Task: estimate the DFT code (LDA, rigid bands) result for Br|Si2|Cl at −0.7% strain with 8.5×10¹² electrons per cm².
Answer: Stark-effect gap shift ΔE_g 3 meV, applied gate bias 0.601 V and capacitance equivalent thickness 1.45 nm

Task: estimate the VASP (PBE, rigid bands) result for H–Si2Ge2–H stretched by 0.35% and carrying 15×10¹² excess electrons per cm².
Answer: Stark-effect gap shift ΔE_g -130 meV

Q: What does VASP (PBE, rigid bands) give for H|Ge1Si2Ge1|CH3 at −2% strain with 5×10¹² holes per cm²?
A: The Stark-effect gap shift ΔE_g is -81 meV and the capacitance equivalent thickness is 1.87 nm.

Task: estimate the Quantum ESPRESSO (PBE, charged gate) result for H|Ge1Si1|CH3 at −1.5% strain with 17×10¹² holes per cm².
Answer: Stark-effect gap shift ΔE_g 60 meV and capacitance equivalent thickness 1.67 nm